Calculated properties

Q: What does r2SCAN + SOC give for K3Tl3ZrO8 (R-3m, #166)?
A: The magnitude of the valence-band spin splitting is 0.00 meV, the k-linear spin-splitting coefficient of the valence band is 0.00 eV Å, the spin-orbit-induced spin splitting in the conduction band is 0.00 meV and the spin-splitting coefficient α for conduction electrons is 0.00 eV Å.

Task: estimate the rVV10 result for Ag2IrCl6 (R-3, #148).
Answer: density of states N(E) averaged over approximately EF ± 0.2 eV 0.961 states/eV per atom, GH 10.15 GPa, polycrystalline Young's modulus (Hill) 27.02 GPa, C11 52.88 GPa, C12 31.32 GPa and C13 14.86 GPa

Task: estimate the r2SCAN+rVV10 result for Tl2CaCl3F (Immm, #71).
Answer: electron effective mass me* along the a direction 0.29 m_0, b-axis electron effective mass 0.44 m_0 and electron effective mass along the c axis 41 m_0

Task: estimate the r2SCAN+rVV10 result for CH2N5Rb (Pnma, #62).
Answer: electron effective mass me* along the a direction 6.0 m_0, b-axis electron effective mass 11 m_0 and electron effective mass along the c axis 17 m_0

Task: estimate the r²SCAN result for CaB2S4 (Cccm, #66).
Answer: electron–LO-phonon coupling constant αe 1.29, Eb (electron polaron) 52 meV, electron polaron effective mass 0.75 m_0 and average ħω_LO 40 meV

Task: estimate the r²SCAN result for chalcopyrite zinc tin arsenide (I-42d, #122) (-2.4% axial strain in the [001] direction).
Answer: frequency of the lowest Γ-point optical mode (negative values denote imaginary frequencies) 64.94 cm^-1

Task: estimate the r2SCAN+rVV10 result for P42/mnm CrO2(101) on P63mc BeO(10-10) (remark: this method failed a lab check: work of separation).
Answer: work of separation per unit area 1.76 J/m2

Task: estimate the r²SCAN result for Y2CuSi3 (Fmmm, #69).
Answer: formation energy from the elements -0.80 eV/atom

Q: What does r2SCAN + SOC give for n-type carriers in Sr2ZnS3 (Pnma, #62)?
A: The max. power factor/τ (Seebeck magnitude ≥ 100 μV/K, T = 900 K) is 19 ×10¹⁰ W/(m K² s).

Q: What does HSE give for the (101) facet of SrTi(PO4)2 (C2/m, #12) (outermost layer 2 O, subsurface 2 O and P, from the bulk band edges)?
A: The surface EA is 4.41 eV.

Task: estimate the r²SCAN result for Ba2Pt3InSn4 (P-4m2, #115).
Answer: ρ_calc 9.52 g cm⁻³

Task: estimate the r²SCAN result for GaTaO2 (Cmcm, #63).
Answer: average volume per atom 14.9 Å^3/atom

Task: estimate the r²SCAN result for LaRhP (P-6m2).
Answer: cell parameter a 4.127 Å, unit cell dimension c 4.215 Å, ρ_calc 7.287 g cm⁻³ and average nearest-neighbor distance 2.649 Å

Task: estimate the r²SCAN result for Hf6ZrIn (Amm2).
Answer: imaginary dielectric function ε2 (interband only) at 0.5 eV 80, imaginary dielectric function ε2 (interband only) at 0.75 eV 60, imaginary dielectric function ε2 (interband only) at 1 eV 51, imaginary dielectric function ε2 (interband only) at 1.25 eV 38, imaginary dielectric function ε2 (interband only) at 1.5 eV 26 and imaginary dielectric function ε2 (interband only) at 2 eV 24

Task: estimate the r2SCAN+rVV10 with HSE06 band edges result for R-3m RbLuSe2(11-20) on P41212 TeO2(100).
Answer: Ev(RbLuSe2) - Ev(TeO2) 1.69 eV and Ec(RbLuSe2) - Ec(TeO2) 0.22 eV

Task: estimate the r²SCAN result for CaVSiO5 (P21/c, #14).
Answer: net magnetization 0.00 μB per atom

Q: What does HSE give for S_{In} in strontium indium sulfide (Fddd, #70) (Wyckoff position 32h (0.09, 0, 0.95))?
A: The (1−/0) defect level above the top of the valence band is 1.26 eV and the (1−/0) defect level below the bottom of the conduction band is 1.96 eV.

Task: estimate the GGA-PBEsol result for W2Mo3C5 (P-6m2).
Answer: formation energy from the elements -0.23 eV/atom

Task: estimate the r2SCAN with hybrid band edges result for amorphous Ba0.7Ta0.3O1.45 on 4H-SiC (remark: a learned potential made the glass; this method failed a lab check: barrier for electrons).
Answer: conduction band offset (CBO, Ba0.7Ta0.3O1.45 minus 4H-SiC) -0.043 eV

Q: What does r²SCAN give for YFeCoSi2 (I-4m2, #119)?
A: The magnon band width is 412 meV.

Task: estimate the r2SCAN+rVV10 result for a-ZTO (Sn:Zn = 52:48) (remark: a learned potential made the glass).
Answer: average Born effective charge of O -2.06 e, average Born effective charge of Sn 3.99 e and average Born effective charge of Zn 2.20 e

Task: estimate the r²SCAN result for Ru3ZnSi2 (P4/mmm, #123) (pressurized to 9 GPa).
Answer: density of states N(E) averaged over approximately EF ± 0.2 eV 0.575 states/eV per atom

Task: estimate the r2SCAN + SOC result for Rb2PtAs2 (Cmcm) (remark: The undoped crystal's own electrons and holes change the coefficient by 10 μV/K or more up to 10¹⁹ per cm³ at 600 K and up to 10²⁰ at 900 K, and the second set's often at heavier doping and lower temperature too. Those values, of which some even have their sign reversed, hang on the gap, and on giving electrons and holes the same relaxation time. r2SCAN usually makes a gap too narrow).
Answer: Seebeck coefficient S of the undoped material at 300 K -45 μV/K, Seebeck coefficient S of the undoped material at 600 K -27 μV/K and Seebeck coefficient S of the undoped material at 900 K -30 μV/K

Task: estimate the r2SCAN+rVV10 result for La4Cu3Bi8 (P-4m2, #115).
Answer: centre of gravity of the occupied Bi 6s states with respect to the Fermi energy -10.82 eV, number of 6p electrons per bismuth atom in filled states 3.4 and centre of gravity of the occupied Bi 6p states with respect to the Fermi energy -2.42 eV